{"formula": "C6H5K2NaO7", "sg": "P-1", "case": "(010) face, K termination above 2 O", "xc": "r2SCAN+rVV10", "energy of occupied surface states above the valence band maximum [eV]": 0.10, "isotropic surface stress f (tensile positive) [N/m]": 0.0}
{"formula": "Ba4P2O", "sg": "I4/mmm", "case": "(001) face, Ba termination above P", "xc": "r2SCAN+rVV10", "energy of occupied surface states above the valence band maximum [eV]": 0.42, "isotropic surface stress f (tensile positive) [N/m]": 1.5}